Simulation summary

Mg₆RuO₈ in #225 was studied in r2SCAN, where its shear modulus equals 100 GPa, its Young's modulus equals 244 GPa, its Poisson ratio equals 0.22, its density equals 4.13 g/cm³, its hydrostatic bulk modulus equals 145 GPa and its universal anisotropy index equals 0.04.
LaUPu₂O₈ in #47 was studied in r²SCAN+U, where its largest spin moment within a sphere equals 3.61 μB.